- LaNiTeO6 in C2, no. 5: r2SCAN+U vib. free energy (50 K) 69 meV atom⁻¹, vib. free energy (100 K) 67 meV atom⁻¹, vib. free energy (200 K) 58 meV atom⁻¹, vib. free energy (298 K) 42 meV atom⁻¹, vib. free energy (600 K) -43 meV atom⁻¹, vib. free energy (1000 K) -211 meV atom⁻¹
- Cr2(PO4)I in P21/c, no. 14: r2SCAN+U vib. free energy (50 K) 75 meV atom⁻¹, vib. free energy (100 K) 73 meV atom⁻¹, vib. free energy (200 K) 61 meV atom⁻¹, vib. free energy (298 K) 42 meV atom⁻¹, vib. free energy (600 K) -50 meV atom⁻¹, vib. free energy (1000 K) -225 meV atom⁻¹
- Ba3Fe2NbO9 in P-3m1, no. 164: r2SCAN+U vib. free energy (50 K) 52 meV atom⁻¹, vib. free energy (100 K) 50 meV atom⁻¹, vib. free energy (200 K) 39 meV atom⁻¹, vib. free energy (298 K) 20 meV atom⁻¹, vib. free energy (600 K) -79 meV atom⁻¹, vib. free energy (1000 K) -268 meV atom⁻¹
- AgFeO2 in C2/c, no. 15: r2SCAN+U vib. free energy (50 K) 54 meV atom⁻¹, vib. free energy (100 K) 52 meV atom⁻¹, vib. free energy (200 K) 40 meV atom⁻¹, vib. free energy (298 K) 19 meV atom⁻¹, vib. free energy (600 K) -82 meV atom⁻¹, vib. free energy (1000 K) -274 meV atom⁻¹
- Ba2NF in R-3m, no. 166: DFT (r2SCAN) vib. free energy (50 K) 25 meV atom⁻¹, vib. free energy (100 K) 19 meV atom⁻¹, vib. free energy (200 K) -5 meV atom⁻¹, vib. free energy (298 K) -41 meV atom⁻¹, vib. free energy (600 K) -194 meV atom⁻¹, vib. free energy (1000 K) -456 meV atom⁻¹
- Sn3SeS3 in P21/m, no. 11: r2SCAN+rVV10 vib. free energy (50 K) 27 meV atom⁻¹, vib. free energy (100 K) 21 meV atom⁻¹, vib. free energy (200 K) -4 meV atom⁻¹, vib. free energy (298 K) -39 meV atom⁻¹, vib. free energy (600 K) -190 meV atom⁻¹, vib. free energy (1000 K) -451 meV atom⁻¹
- CdZn3O4 in P3m1, no. 156: DFT (r2SCAN) vib. free energy (50 K) 55 meV atom⁻¹, vib. free energy (100 K) 52 meV atom⁻¹, vib. free energy (200 K) 39 meV atom⁻¹, vib. free energy (298 K) 18 meV atom⁻¹, vib. free energy (600 K) -84 meV atom⁻¹, vib. free energy (1000 K) -277 meV atom⁻¹
- Cu3(SeO3)2F2 in C2/m, no. 12: r2SCAN+rVV10 vib. free energy (50 K) 60 meV atom⁻¹, vib. free energy (100 K) 57 meV atom⁻¹, vib. free energy (200 K) 43 meV atom⁻¹, vib. free energy (298 K) 21 meV atom⁻¹, vib. free energy (600 K) -84 meV atom⁻¹, vib. free energy (1000 K) -278 meV atom⁻¹
- CsSH in I4/m, no. 87: r2SCAN+rVV10 vib. free energy (50 K) 82 meV atom⁻¹, vib. free energy (100 K) 76 meV atom⁻¹, vib. free energy (200 K) 53 meV atom⁻¹, vib. free energy (298 K) 21 meV atom⁻¹, vib. free energy (600 K) -113 meV atom⁻¹, vib. free energy (1000 K) -343 meV atom⁻¹
- Ba10Bi4O3 in I4/mmm, no. 139: r2SCAN+rVV10 vib. free energy (50 K) 17 meV atom⁻¹, vib. free energy (100 K) 8 meV atom⁻¹, vib. free energy (200 K) -25 meV atom⁻¹, vib. free energy (298 K) -70 meV atom⁻¹, vib. free energy (600 K) -250 meV atom⁻¹, vib. free energy (1000 K) -550 meV atom⁻¹
- Ruddlesden-Popper K3Zn2F7: DFT (r2SCAN) vib. free energy (50 K) 38 meV atom⁻¹, vib. free energy (100 K) 35 meV atom⁻¹, vib. free energy (200 K) 20 meV atom⁻¹, vib. free energy (298 K) -6 meV atom⁻¹, vib. free energy (600 K) -127 meV atom⁻¹, vib. free energy (1000 K) -346 meV atom⁻¹
- GaP in P42/mnm, no. 136: DFT (r2SCAN) vib. free energy (50 K) 45 meV atom⁻¹, vib. free energy (100 K) 43 meV atom⁻¹, vib. free energy (200 K) 29 meV atom⁻¹, vib. free energy (298 K) 6 meV atom⁻¹, vib. free energy (600 K) -104 meV atom⁻¹, vib. free energy (1000 K) -309 meV atom⁻¹